Simulation summary

| compound | symmetry | case | functional | remark | result |
|---|---|---|---|---|---|
| lanthanum niobate (LaNbO₄) | No. 141 | - | DFT (r2SCAN) | - | lowest optical phonon frequency at Γ (imaginary shown as negative) 79.20 cm⁻¹; isotropic average of the lattice thermal conductivity tensor at 300 K 5.814 W/(m K); κL perpendicular to c at 300 K 5.206 W/(m K); c-axis lattice thermal conductivity at 300 K 7.032 W/(m K); Tr(κL)/3 at 300 K with zero isotopic mass variance 5.817 W/(m K) |
| Cd1 Se2 Zn1 | No. 115 | Dy(Cd) | r2SCAN+rVV10 with HSE06 band edges | 4f levels left out | donor level (+/0) above Ev 1.82 eV; donor ionization energy (+/0) 0.02 eV |
| Ga4 O7 Sn1 | No. 31 | temperature: 300 | Boltzmann equation in PET-MAD, on a structure that the potential relaxed and DFT didn't | - | relative weight of the Wigner coherence term in κ_lat at 300 K (BTE with an ML interatomic potential) 7.25 %; four-phonon scattering rate normalized to the total rate for heat-carrying phonons at 300 K (BTE with MLP force constants) 16.1 %; phonon mean-free-path at a normalised accumulated thermal conductivity of 0.5 at 300 K (Peierls–Boltzmann equation, ML interatomic potential) 38.8 nm; phonon thermal conductivity along a at 300 K from the BTE with MLIP force constants 3.78 W/(m K); MLIP-based phonon thermal conductivity in the b direction at 300 K from Boltzmann transport theory 3.46 W/(m K); lattice contribution to the c-axis thermal conductivity at 300 K from Boltzmann transport theory with a machine learning potential (MLP) 3.62 W/(m K) |
| O1 Sc3 Sn1 | No. 221 | - | AM05 | - | lowest optical phonon frequency at Γ (imaginary shown as negative) 153.6 cm⁻¹ |